First-principles data

DFT (r2SCAN) gives the (010) surface of Sc$_{4}$O [Cmce, No. 64] (terminated by Sc over Sc and O) an electron work function of 3.49 eV.
r²SCAN+rVV10 predicts that Sb [I4$_{1}$/amd, No. 141] has a N_5s(E$_{F}$) of Sb in states/(eV·Sb atom) of 0.061 and a N_5p(E$_{F}$) of Sb in states/(eV·Sb atom) of 0.43.